DFT results

GGA-PBEsol predicts that Cs$_2$KOI (space group No. 123) (remark: doubtful) has a hole mass (harmonic mean over directions) of 0.836 m_e.
r2SCAN+SOC gives CsNa$_2$SbSeS$_3$ (space group No. 8) a hole mass (harmonic mean over directions) of 1.940 m_e and an energy of mixing from CsNa2SbSe4 and CsNa2SbS4 in the I-42m structure of 0.843 meV/atom.
GGA-PBEsol predicts that a 2D sheet of ordered GeSe$_{0.5}$Te$_{0.5}$ has a hole mass (harmonic mean over directions) of 0.127 m_e.
r2SCAN meta-GGA gives Sr2LuSbO6 (space group C2/m) (remark: doubtful) a hole mass (harmonic mean over directions) of 1.409 m_e.
GGA-PBEsol gives SnSiS$_2$Se$_2$ (space group No. 5) a hole mass (harmonic mean over directions) of 0.629 m_e, a shear modulus (Hill average) of 11.16 GPa, a Young's modulus (Hill average) of 27.70 GPa, a Poisson's ratio (Hill average) of 0.241 and a longitudinal speed of sound in a polycrystal of 2.910 km/s.
GGA-PBEsol predicts that Ca$_2$BiInS$_5$ (space group No. 36) has a hole mass (harmonic mean over directions) of 0.616 m_e.
GGA-PBEsol gives Na$_2$AgRhCl$_6$ (space group No. 146) (remark: doubtful) a hole mass (harmonic mean over directions) of 4.282 m_e.
MS-PBEl predicts that ZnGe$_3$O$_4$ (space group No. 25) has a hole mass (harmonic mean over directions) of 0.675 m_e.
revTPSS gives CaMgGeSiN$_4$ (space group No. 82) (1 + 1 superlattice) a hole mass (harmonic mean over directions) of 1.393 m_e.
GGA-PBEsol gives Fr$_2$KInCl$_6$ (space group No. 225) (remark: doubtful) a hole mass (harmonic mean over directions) of 2.240 m_e.
GGA-PBEsol predicts that Ca$_3$Hf$_2$ZrN$_6$ (space group No. 12) has a hole mass (harmonic mean over directions) of 0.382 m_e, a shear modulus (Hill average) of 136.8 GPa, a Young's modulus (Hill average) of 326.8 GPa, a highest zone-centre vibration of the computed cell of 613.5 cm⁻¹, an energy of mixing from CaHfN2 and CaZrN2 in the R-3m structure of 0.625 meV/atom and a Poisson's ratio (Hill average) of 0.194.
GGA-PBEsol gives Cd$_3$Mg$_3$S$_4$Se$_2$ (space group No. 156) a hole mass (harmonic mean over directions) of 0.536 m_e, a shear modulus (Hill average) of 16.29 GPa, a Young's modulus (Hill average) of 44.52 GPa, an elastic constant C11 of 79.31 GPa and an elastic constant C12 of 47.43 GPa.
r2SCAN meta-GGA predicts that LiBeZrAu (space group No. 216) (remark: doubtful) has a hole mass (harmonic mean over directions) of 0.803 m_e.
r2SCAN meta-GGA gives RbTlTeSe4 (space group Cm) (remark: doubtful) a hole mass (harmonic mean over directions) of 0.774 m_e.
WC gives delafossite AgAlO2 (space group R-3m) (+0.75% uniaxial strain along [11-20]) (remark: doubtful) a hole mass (harmonic mean over directions) of 1.211 m_e.
SCAN gives MgZrTe$_2$ (space group No. 194) a hole mass (harmonic mean over directions) of 0.751 m_e.
optB88-vdW predicts that cubic PTO (space group No. 221) has a hole mass (harmonic mean over directions) of 0.448 m_e.
LMBJ predicts that KScS$_2$ (space group No. 194) has a hole mass (harmonic mean over directions) of 0.766 m_e.
WC predicts that BeLi$_2$Cl$_4$ (space group No. 121) (remark: doubtful) has a hole mass (harmonic mean over directions) of 3.358 m_e.
GGA-PBEsol predicts that ZnGaAlS$_4$ (space group No. 82) (-1.2% biaxial strain in the (001) plane) (remark: doubtful) has a hole mass (harmonic mean over directions) of 0.489 m_e.
r2SCAN meta-GGA gives Cd5ZnS5Se (space group Cm) a hole mass (harmonic mean over directions) of 0.418 m_e.
GGA-PBEsol predicts that BAl$_3$P$_3$As (space group No. 156) has a hole mass (harmonic mean over directions) of 0.334 m_e, a shear modulus (Hill average) of 46.35 GPa, a Young's modulus (Hill average) of 118.6 GPa, an elastic constant C11 of 147.4 GPa and an elastic constant C12 of 55.78 GPa.
TM gives NiO (nickel(II) oxide) (space group No. 166) (+0.75% uniaxial strain along [1-100]) (remark: doubtful) a hole mass (harmonic mean over directions) of 0.912 m_e. Experiment gives unstrained NiO (rocksalt, Fm-3m) a hole mass of 6 m_e.
GGA-PBEsol predicts that Cs$_2$BaGe$_2$Te$_4$ (space group No. 12) (on the lattice of Cs2BaSn2Te4) (remark: doubtful) has a hole mass (harmonic mean over directions) of 0.719 m_e.